When Ga1 Pd2 Si1 (space group P2$_1$/m, #11) is calculated with DFT (r2SCAN), the cell volume V (Z = 2) is 121.1 Å³. When As2 Ga5 P2 Sb1 (space group R3m, #160) is calculated with DFT (LDA), the cell volume V (hexagonal axes) is 676.8 Å³ and the number of atoms in the cell is 30.